Calculated properties

r2SCAN meta-GGA predicts that tetragonal BaPr2MnS5 (space group No. 140) has a largest spin moment within a sphere without 4f moments of 3.99 μB.